| Formula | Symmetry | Method | Result |
|---|---|---|---|
| Al1 Na1 Si1 Te4 | #82 | rSCAN | unit cell volume (Z = 2) 492.6 Å³ |
| ReTe2 | P63/mmc | r2SCAN+rVV10 | unit cell volume (Z = 2) 158.6 Å³ |
| LaOsI | R-3m | r2SCAN+rVV10 | unit cell volume (hexagonal axes) 571.0 Å³; number of atoms in the cell 18 |
| F6 Na1 Rh1 | #225 | SevenNet-l3i5 (machine-learned potential) | unit cell volume 579.4 Å³; number of formula units Z 4 |